Simulation summary

## Sc5HfRh6 [#65]
DFT (r2SCAN) results
ρλ along the worst axis: 13.7 ×10⁻¹⁶ Ω m²

## La8RhZn2 [#12]
DFT (r2SCAN) results
ρλ along the worst axis: 36.5 ×10⁻¹⁶ Ω m²

## CaNi6Sn6 [#71]
DFT (r2SCAN) results
ρλ along the worst axis: 24.9 ×10⁻¹⁶ Ω m²

## TaRhGa2 [#123]
DFT (r2SCAN) results
ρλ along the worst axis: 14.2 ×10⁻¹⁶ Ω m²

## Mn3RuS6 [#148]
DFT (r2SCAN) results
ρλ along the worst axis: 41.9 ×10⁻¹⁶ Ω m²
spin polarization of the current: 100 %

## WRhPt [#44]
DFT (r2SCAN) results
ρλ along the worst axis: 21.8 ×10⁻¹⁶ Ω m²

## Ba2MgIn7 [#115]
DFT (r2SCAN) results
ρλ along the worst axis: 69.8 ×10⁻¹⁶ Ω m²

## Mo3Rh6Pt [#11]
DFT (r2SCAN) results
ρλ along the worst axis: 22.0 ×10⁻¹⁶ Ω m²

## Ca2MgIr2In3 [Cm]
DFT (r2SCAN) results
ρλ along the worst axis: 67.1 ×10⁻¹⁶ Ω m²

## FeNi4Rh4 [I4/mmm]
DFT (r2SCAN) results
ρλ along the worst axis: 10.9 ×10⁻¹⁶ Ω m²
spin polarization of the current: 35 %

## Al5Ge [#65]
DFT (r2SCAN) results
ρλ along the worst axis: 6.87 ×10⁻¹⁶ Ω m²

## CaRu2CP [Cmcm]
DFT (r2SCAN) results
ρλ along the worst axis: 20.0 ×10⁻¹⁶ Ω m²

## ThScZn2Ga2 [P-3m1]
DFT (r2SCAN) results
ρλ along the worst axis: 24.5 ×10⁻¹⁶ Ω m²

## TaNb2C2 [R-3m]
DFT (r2SCAN) results
ρλ along the worst axis: 15.4 ×10⁻¹⁶ Ω m²

## HfPt3Zn2 [#164]
DFT (r2SCAN) results
ρλ along the worst axis: 21.1 ×10⁻¹⁶ Ω m²

## BaGa2Sn3 [P6/mmm]
DFT (r2SCAN) results
ρλ along the worst axis: 21.1 ×10⁻¹⁶ Ω m²